Simulation summary

Formula	Symmetry	Theory	Unit-cell volume [Å³]	Number of formula units Z	Volume per atom [Å³]
MgIn2Se2S2	C2, No. 5	DFT (r2SCAN)	378.4	2	27.03